Calculated properties

CdI<sub>2</sub> (P-3m1), sheet, 4 layers
functional: LDA
cleaving energy: 0.12 J/m2

Ag<sub>2</sub>Au<sub>6</sub>Sb (C2/m)
functional: r²SCAN
Bader volume averaged over Ag sites: 16.5 Å3
Bader volume averaged over Au sites: 19.3 Å3
Bader volume averaged over Sb sites: 19.8 Å3

YPt<sub>2</sub>Zn<sub>4</sub> (P4<sub>2</sub>/mnm)
functional: r²SCAN
average Bader charge of Y: 1.85 e
average Bader charge of Pt: -1.48 e
average Bader charge of Zn: 0.28 e

BaSn2O3 (Imma)
functional: r²SCAN
V/N: 21.5 Å3/atom

Ni<sub>8</sub>Si<sub>2</sub>P (Immm)
functional: r²SCAN
per-atom electron population of the occupied Ni(3d) states: 8.9
occupied Ni 3d band centre relative to E<sub>F</sub>: -2.23 eV
per-atom electron population of the occupied Si(3p) states: 3.2
occupied Si 3p band centre relative to E<sub>F</sub>: -4.91 eV
per-atom electron population of the occupied P(3p) states: 3.7
occupied P 3p band centre relative to E<sub>F</sub>: -6.03 eV

Na3InCr2Se6 (C2/m)
functional: r²SCAN
local magnetic moment on In: 0.03 μ_B
local magnetic moment on Cr: 2.98 μ_B

post-perovskite MgGeO<sub>3</sub>, Ge interstitial (Ge<sub>i</sub>), in the growth that favours it most
functional: r²SCAN with HSE06 band edges
remark: further charges may be stable
energy of formation for net charge +1 with the electron chemical potential at the VBM: 3.87 eV
energy of formation for net charge 0 with the electron chemical potential at the VBM: 7.67 eV

Y<sub>16</sub>Mg<sub>3</sub>Rh<sub>4</sub>Al (R3m)
functional: r²SCAN
number of interstitial electrons per formula unit: 0.38

Co<sub>2</sub>Pt<sub>3</sub>Ni<sub>2</sub> (Cm)
functional: r²SCAN
mass density: 15.00 g cm⁻³
avg. NN distance r<sub>NN</sub>: 2.545 Å
a: 8.710 Å
unit-cell edge length b: 2.676 Å
length of lattice vector c: 7.820 Å
conventional unit cell angle β: 94.90 degrees

glassy HfLaZrO<sub>x</sub>N<sub>y</sub> (Hf:La:Zr = 51:37:12, O:N = 54:46)
functional: r²SCAN with HSE06's shift
remark: a learned potential made the glass
theoretical optical band gap (Tauc): 3.122 eV
n (λ = 633 nm): 2.419

YScO<sub>2</sub>H<sub>2</sub> (P-4m2)
functional: r²SCAN
frequency of the lowest Γ-point optical mode (negative values denote imaginary frequencies): 120.9 1/cm
mean high-frequency relative permittivity: 4.912
long-wavelength refractive index n<sub>∞</sub> averaged over polarisation directions: 2.216
double refraction (n<sub>e</sub> − n<sub>o</sub>): -0.008

Sn2O3 (R-3), +2.4% biaxial strain in the (0001) plane, other dimensions held
functional: r²SCAN+rVV10
frequency of the lowest Γ-point optical mode (negative values denote imaginary frequencies): 113.5 1/cm

Ba2LaN2Br (P-3m1)
functional: r²SCAN+rVV10
E<sub>f</sub>: -1.48 eV atom⁻¹

La6Mg22Al (Fm-3m)
functional: r²SCAN
D(E<sub>F</sub>): 0.84 per eV per atom

Sc<sub>6</sub>IrIn<sub>5</sub> (Immm)
functional: r²SCAN
interband part of Im ε(ω) at a photon energy of 3 eV: 14
interband part of Im ε(ω) at a photon energy of 5 eV: 11

CaPd(BO<sub>3</sub>)<sub>2</sub> (R-3)
functional: r²SCAN
pressure derivative of the band gap: 13.7 meV/GPa
theoretical volumetric deformation potential of the energy gap: -1.73 eV
theoretical hydrostatic deformation potential of the lowest direct gap (dE/d ln V): -2.29 eV
bulk modulus (K): 126 GPa

ordered Mg<sub>0.25</sub>Cd<sub>0.75</sub>O (Pmmm)
functional: r²SCAN shifted to the HSE06 gap
long-wavelength index of refraction: 2.13
high-frequency dielectric constant: 4.55
589 nm refractive index: 2.24
birefringence in the long-wavelength limit: 0.036
birefringence at a wavelength of 589 nm: 0.056
threshold energy for direct absorption of 1 per micrometer: 2.77 eV

GeI<sub>3</sub> (R-3), +1.5% biaxial strain in the (10-10) plane
functional: PBEsol+D3
V/N: 39.6 Å3/atom

KSrBiCl6 (P-31c)
functional: r²SCAN+rVV10
average second-order on-site IFC of K atoms: 31 N/m
average second-order on-site IFC of Sr atoms: 89 N/m
average second-order on-site IFC of Bi atoms: 145 N/m
average second-order on-site IFC of Cl atoms: 50 N/m

BaEr<sub>2</sub>Se<sub>4</sub> (Pnma)
functional: r²SCAN and r²SCAN+rVV10
max. polar LO freq.: 221 1/cm

Fe<sub>4</sub>Rh<sub>3</sub>Pd (Im-3m)
functional: r²SCAN
bulk modulus: 203 GPa

CdHfN<sub>2</sub> (P3m1)
functional: GGA-PBEsol
remark: without LO-TO splitting
highest Γ-point phonon frequency: 660 1/cm

glassy O<sub>0.6364</sub>La<sub>0.1818</sub>Si<sub>0.1818</sub>, Y atom occupying a La site (YLa), mean over sites
functional: HSE
remark: this method failed its lab check; a learned potential made the glass; the carrier often lies away from the defect
E(+/0) - E<sub>VBM</sub>: 0.79 eV
E<sub>CBM</sub> - E(+/0): 5.04 eV
E(0/−) - E<sub>VBM</sub>: 5.35 eV
E<sub>CBM</sub> - E(0/−): 0.48 eV

LaAu<sub>2</sub>GaAl (I-4m2)
functional: r²SCAN
remark: metallic, and in good metals electrons carry most of the heat
K/G: 3.13
longitudinal speed of sound: 3.81 km s⁻¹
transverse sound velocity: 1.81 km s⁻¹
average speed of sound: 2.03 km s⁻¹
Debye characteristic temperature: 219 K
glass limit of κ<sub>lat</sub>: 0.54 W/m-K